LDA run on monoclinic MoBa₃O₆ in No. 12 finished: harmonic average of the effective mass of holes over crystal directions = 1.832 mₑ
rev-vdW-DF2 run on InAlGaSe3 in Cm finished: harmonic average of the effective mass of holes over crystal directions = 2.084 mₑ, enthalpy of mixing ΔH_mix from the C2/m end members InGa₂Se₃ and InAl₂Se₃ = -3.689 meV/atom
r2SCAN run on Sn2Ge2SeSTe2 in Pm, 1 + 1 superlattice (remark: doubtful) finished: harmonic average of the effective mass of holes over crystal directions = 0.202 mₑ
PBEsol run on monoclinic SnSr₂S₄ in No. 11 finished: harmonic average of the effective mass of holes over crystal directions = 0.554 mₑ
r2SCAN run on tetragonal SnSr₂GeP₄ in No. 82 finished: harmonic average of the effective mass of holes over crystal directions = 0.368 mₑ
LDA run on cubic BaAsO₃ in No. 225 finished: harmonic average of the effective mass of holes over crystal directions = 0.611 mₑ
PBEsol run on BaBiAsO6 in P312 (remark: doubtful) finished: harmonic average of the effective mass of holes over crystal directions = 4.934 mₑ
TASK run on cubic AlAuScLi in No. 216 finished: harmonic average of the effective mass of holes over crystal directions = 0.395 mₑ
PBEsol run on tetragonal Sr₂TeSe₂ in No. 139, pressurized to 1 GPa finished: harmonic average of the effective mass of holes over crystal directions = 0.491 mₑ
SCAN+rVV10 run on K3TaTe4 in I-43m finished: harmonic average of the effective mass of holes over crystal directions = 0.668 mₑ
r2SCAN run on Y2SeSF2 in P2/c, 2 + 2 superlattice finished: harmonic average of the effective mass of holes over crystal directions = 1.046 mₑ
GLLB-SC run on MgCdHg2S4 in I-42m finished: harmonic average of the effective mass of holes over crystal directions = 0.395 mₑ
r2SCAN run on K3Rb3H4F2 in C2 finished: harmonic average of the effective mass of holes over crystal directions = 1.550 mₑ
PBEsol+U run on monoclinic Cu₂MgSiTe₃Se in No. 8 finished: harmonic average of the effective mass of holes over crystal directions = 0.271 mₑ
rSCAN run on orthorhombic Zn₂CdMgO₄ in No. 65 (remark: doubtful) finished: harmonic average of the effective mass of holes over crystal directions = 0.836 mₑ
TASK run on rhombohedral InAsO₃ in No. 160 finished: harmonic average of the effective mass of holes over crystal directions = 2.339 mₑ
LDA run on triclinic SnCa₂GeCl₈ in No. 2 (remark: doubtful) finished: harmonic average of the effective mass of holes over crystal directions = 1.226 mₑ
r2SCAN+D3(BJ) run on La2GeCl2 in R-3m, +1.6% biaxial strain in the (0001) plane finished: harmonic average of the effective mass of holes over crystal directions = 0.874 mₑ, E_strain = 4.136 meV/atom, mean biaxial stress (tension positive) = 1.408 GPa
r2SCAN run on monoclinic In₂HgTe₃Se in No. 8 finished: harmonic average of the effective mass of holes over crystal directions = 0.483 mₑ, ω_max(Γ) of the simulation cell = 190.2 cm⁻¹, enthalpy of mixing ΔH_mix from the P4̄2m end members HgIn₂Se₄ and HgIn₂Te₄ = 7.115 meV/atom
r2SCAN run on triclinic HgAu₂Cl₃I in No. 1 finished: harmonic average of the effective mass of holes over crystal directions = 2.290 mₑ
HLE17 run on hexagonal CaBaNH in No. 186 finished: harmonic average of the effective mass of holes over crystal directions = 2.549 mₑ
r2SCAN+rVV10 run on Ge2Bi2S2Te3 in R3m, -0.8% biaxial strain in the (0001) plane finished: harmonic average of the effective mass of holes over crystal directions = 0.421 mₑ, E_strain = 1.022 meV/atom, mean biaxial stress (tension positive) = -0.690 GPa
HSE06 run on delafossite LaCuO2 in R-3m, +1.6% biaxial strain in the (10-10) plane (remark: doubtful) finished: harmonic average of the effective mass of holes over crystal directions = 2.555 mₑ
rVV10 run on triclinic C₇H₆ClNO₂ in No. 2, pressurized to 1.5 GPa (remark: doubtful: two programs disagree under rVV10) finished: harmonic average of the effective mass of holes over crystal directions = 3.039 mₑ
HSE06 run on orthorhombic V₄MgCaO₁₀ in No. 38 (remark: doubtful) finished: harmonic average of the effective mass of holes over crystal directions = 7.226 mₑ
r2SCAN+D4 run on cubic InLuRbFrI₆ in No. 216 finished: harmonic average of the effective mass of holes over crystal directions = 0.490 mₑ, ω_max(Γ) of the simulation cell = 131.6 cm⁻¹
mTASK run on C20H12Cl2N4O4 in Cc (remark: doubtful) finished: harmonic average of the effective mass of holes over crystal directions = 8.202 mₑ
AM05 run on rhombohedral Ti₂CaBaO₆ in No. 146 finished: harmonic average of the effective mass of holes over crystal directions = 2.230 mₑ
TASK run on tetragonal Si₃GeO₈ in No. 121 finished: harmonic average of the effective mass of holes over crystal directions = 2.664 mₑ
vdW-DF-C09 run on cubic monocalcium gallate in No. 227 finished: harmonic average of the effective mass of holes over crystal directions = 3.443 mₑ
GLLB-SC run on β-cristobalite silicon(IV) oxide in No. 122, biaxial ε∥ = +1.2%, (100) plane finished: harmonic average of the effective mass of holes over crystal directions = 2.723 mₑ
PBEsol run on half-Heusler BiCoHf finished: harmonic average of the effective mass of holes over crystal directions = 0.392 mₑ, VRH shear modulus G = 72.00 GPa, polycrystalline Young's modulus (Hill) = 184.2 GPa, C11 = 265.9 GPa, C12 = 75.61 GPa